Simulation summary

[DFT-r2SCAN] YbBiO4 (Fddd): E_form = -1.95 eV per atom